C9H3DyO6 in P4322; r2SCAN+rVV10; density: 1.69 g/cm³
B3Ca4GdO10 in Cm; revPBE+D3; bulk modulus: 100 GPa
CoCrS3 in P2_1/m; DFT-r2SCAN; elastic constant (C46): 11.3 GPa
C3Ca2Ru2 in P2_1/c; DFT-r2SCAN; permittivity at 633 nm (ε1): 5.9; permittivity at 633 nm (ε2): 18
B2Ir2Y in Fddd; DFT-r2SCAN; unscreened plasma energy of free electrons: 4.19 eV; least unscreened plasma energy over polarisations: 3.45 eV; lowest plasmon: 17.38 eV; sunlight absorbed by an opaque piece: 52 %; daylight through a 10 nm film: 37 %; width of hyperbolic range: 0.00 eV
BaO4VY in Pnma; r2SCAN+U; electrons per atom (filled shells, O 2p): 5.0; band centre from the valence band top (filled shells, O 2p): -3.90 eV
Cl12Sn3Tl5 in P-62m; r2SCAN+rVV10; volume: 30.2 Å³/atom
Sr(OH)At in Pnma; DFT-r2SCAN; nearest neighbours (O–H): 0.96 Å; nearest neighbours (Sr–O): 2.46 Å; nearest neighbours (H–At): 3.16 Å
As2MnNiSr in I-4m2; DFT-r2SCAN; energy of formation: -0.77 eV/atom
La2Rh3PtSn4 in P-4m2; DFT-r2SCAN; states at the Fermi level: 0.73 per eV per atom
MgO2Zn in Pmc2_1, neutral native Zn interstitial, simulation box of 32 atoms; r2SCANh; calculated widest gap near the Fermi level: 1.770 eV; calculated gap between filled and empty levels: 1.184 eV; vs observed: Mg0.5Zn0.5O (alloy): band gap 4.5 eV (film, metastable solid solution)
FeMn2NTi3 in F-43m; DFT-r2SCAN; density: 6.15 g/cm³; cohesive energy: 4.94 eV/atom; states at Fermi level: 0.64 per eV per atom
B6GaTi2 in R-3m; DFT (LDA); density of states within about 0.2 eV of the Fermi level: 0.203 states/eV per atom
Sc3CuGe3 in C2/m; r2SCAN with the coupling to phonons; Sommerfeld coefficient γ in r2SCAN, with any correction for spin-orbit coupling: 8.11 mJ/(mol K²)
La2NbO6Rb in C2/m; DFT-r2SCAN; nearest neighbours (Nb–O): 1.83 Å; nearest neighbours (La–O): 2.36 Å; nearest neighbours (Rb–O): 2.71 Å
Al2As3In6P5 in Cm; DFT-r2SCAN; lowest optical phonon at the zone centre (negative if imaginary): 47.85 cm⁻¹
Ag2Cr2SbS6 in C2/m; r2SCAN and HSE06; highest polar longitudinal frequency: 398 cm-1
Cd2Fe3Si in R-3m, (0001) biaxial strain, ε = +2.4%; DFT-PBEsol; lowest optical phonon at the zone centre (negative if imaginary): 117.0 cm⁻¹
F6InY in Fm-3m, electron carriers; r2SCAN with spin–orbit coupling; Seebeck coefficient at 300 K (doping 1e+18 per cm³): -442 μV/K; Seebeck coefficient at 300 K (doping 1e+19 per cm³): -248 μV/K; Seebeck coefficient at 300 K (doping 1e+20 per cm³): -89 μV/K; Seebeck coefficient at 300 K (doping 1e+21 per cm³): -21 μV/K
La4NSn2 in I4/mmm; DFT-r2SCAN; reflectance (450 nm): 40 %; reflectance (550 nm): 39 %; reflectance (633 nm): 39 %; reflectance (650 nm): 38 %
Sr3PtAg in P21/c; DFT-r2SCAN; mean Bader charge (Sr): 1.18 e; mean Bader charge (Pt): -1.95 e; mean Bader charge (Ag): -1.59 e
CuBeGaSe3 in Cm, at 300 K; DFT-r2SCAN; median free path (heat carriers): 160 nm; median speed (heat carriers): 2.5 km/s; median lifetime (heat carriers): 51 ps
PdRhSn4Sr2 in Amm2; DFT-r2SCAN; elastic constant (C11): 93.1 GPa; elastic constant (C12): 68.7 GPa; elastic constant (C13): 31.4 GPa; elastic constant (C22): 118 GPa; elastic constant (C23): 38.0 GPa; elastic constant (C33): 71.2 GPa
Br2Xe in I4/mmm; SG4 (remark: doubtful); hole mass (harmonic mean over directions): 4.725 m_e
CaRbS4V in P2_1/m; r2SCAN+rVV10 shifted to the HSE06 gap; refractive index at 589 nm (nearly perpendicular to the ab plane): 2.48; refractive index at 589 nm (at 5° from a): 2.61; refractive index at 589 nm (along b): 2.64
spinel MgO4Rh2; DFT-r2SCAN; electrons per atom (filled shells, Rh 4d): 7.3; band centre from the valence band top (filled shells, Rh 4d): -2.25 eV; electrons per atom (filled shells, O 2p): 5.0; band centre from the valence band top (filled shells, O 2p): -4.70 eV
a-Se-Te-Sb (8 at.% Te and 5 at.% Sb, balance Se); r2SCAN+rVV10 (remark: a learned potential made the glass); electronic dielectric constant: 9.39; static dielectric constant: 13.9
alpha-O2Se, neutral O vacancy, 8g site at (0.36, 0.86, 0.25), under O-rich conditions; r2SCAN+rVV10; unrelaxed formation energy: 2.38 eV; change of net moment: 0.0 μB
Zn3Al2Se6 in R3; DFT-r2SCAN; rms displacement along one axis at 298 K (Zn): 0.117 Å; rms displacement along one axis at 298 K (Al): 0.103 Å; rms displacement along one axis at 298 K (Se): 0.102 Å
Lu2O7Sn2 in Fd-3m, electron carriers; r2SCAN with spin–orbit coupling; highest power factor over relaxation time (300 K): 2.4 ×10¹⁰ W/(m K² s); highest power factor over relaxation time (600 K): 6.5 ×10¹⁰ W/(m K² s); highest power factor over relaxation time (900 K): 12 ×10¹⁰ W/(m K² s)
NaFe(SeO4)2 in C2/m, at 300 K; r2SCAN+U; lattice thermal conductivity: 1.9 W/(m K); isotopically pure lattice thermal conductivity: 1.9 W/(m K); lattice thermal conductivity in 100 nm grains: 1.7 W/(m K); lattice thermal diffusivity: 0.85 mm²/s; isochoric heat capacity: 2.29 MJ/(m³ K); heat capacity weighted anharmonic linewidth percent of frequency: 4.7
zinc blende GeSi, P substitutional on Ge, ordered alloy structure; DFT-HSE06; net spin moment (charge +1): 0 μB